Task: estimate the r2SCAN with spin–orbit coupling result for electrons in SiSeS (C2/m, #12).
Answer: thermopower at 300 K for a doping level of 1e+18 cm⁻³ -530 uV/K, thermopower at 300 K for a doping level of 1e+19 cm⁻³ -332 uV/K, thermopower at 300 K for a doping level of 1e+20 cm⁻³ -146 uV/K and thermopower at 300 K for a doping level of 1e+21 cm⁻³ -38 uV/K

Q: What does HSE06 with spin–orbit coupling give for electrons in calcium molybdenum oxide Ca3MoO6 (R-3, #148)?
A: The thermopower at 300 K for a doping level of 1e+18 cm⁻³ is -680 uV/K, the thermopower at 300 K for a doping level of 1e+19 cm⁻³ is -482 uV/K, the thermopower at 300 K for a doping level of 1e+20 cm⁻³ is -286 uV/K and the thermopower at 300 K for a doping level of 1e+21 cm⁻³ is -105 uV/K.

Q: What does HSE06 with spin–orbit coupling give for electrons in Sn3SeS3 (P21/m, #11)?
A: The thermopower at 300 K for a doping level of 1e+18 cm⁻³ is -289 uV/K, the thermopower at 300 K for a doping level of 1e+19 cm⁻³ is -157 uV/K, the thermopower at 300 K for a doping level of 1e+20 cm⁻³ is -89 uV/K and the thermopower at 300 K for a doping level of 1e+21 cm⁻³ is -57 uV/K.

Task: estimate the r2SCAN with spin–orbit coupling result for holes in Ba2Nb2O7 (Cmc21).
Answer: thermopower at 300 K for a doping level of 1e+18 cm⁻³ 735 uV/K, thermopower at 300 K for a doping level of 1e+19 cm⁻³ 536 uV/K, thermopower at 300 K for a doping level of 1e+20 cm⁻³ 337 uV/K and thermopower at 300 K for a doping level of 1e+21 cm⁻³ 131 uV/K

Q: What does HSE06 with spin–orbit coupling give for electrons in Bi2SeS2 (R-3m, #166)?
A: The thermopower at 300 K for a doping level of 1e+18 cm⁻³ is -321 uV/K, the thermopower at 300 K for a doping level of 1e+19 cm⁻³ is -147 uV/K and the thermopower at 300 K for a doping level of 1e+20 cm⁻³ is -49 uV/K.

Task: estimate the r2SCAN with spin–orbit coupling result for electrons in barium gold oxide BaAu2O4 (I41/a, #88) (remark: The electrons are so heavy that they may hop rather than move in bands, which the calculation assumes).
Answer: thermopower at 300 K for a doping level of 1e+18 cm⁻³ -737 uV/K, thermopower at 300 K for a doping level of 1e+19 cm⁻³ -539 uV/K, thermopower at 300 K for a doping level of 1e+20 cm⁻³ -342 uV/K and thermopower at 300 K for a doping level of 1e+21 cm⁻³ -152 uV/K

Q: What does HSE06 with spin–orbit coupling give for holes in Cd2SiO4 (Fddd, #70)?
A: The thermopower at 300 K for a doping level of 1e+18 cm⁻³ is 672 uV/K, the thermopower at 300 K for a doping level of 1e+19 cm⁻³ is 474 uV/K, the thermopower at 300 K for a doping level of 1e+20 cm⁻³ is 286 uV/K and the thermopower at 300 K for a doping level of 1e+21 cm⁻³ is 154 uV/K.

Q: What does r2SCAN with spin–orbit coupling give for electrons in Zn2SeS (P3m1, #156)?
A: The thermopower at 300 K for a doping level of 1e+18 cm⁻³ is -271 uV/K, the thermopower at 300 K for a doping level of 1e+19 cm⁻³ is -105 uV/K and the thermopower at 300 K for a doping level of 1e+20 cm⁻³ is -28 uV/K.